FeSr2H6 (#225), Fe-57 Moessbauer spectrometry / r2SCAN meta-GGA / isomer shift against α-iron (Fe) 0.07 mm/s / quadrupole splitting (Fe) 0.00 mm/s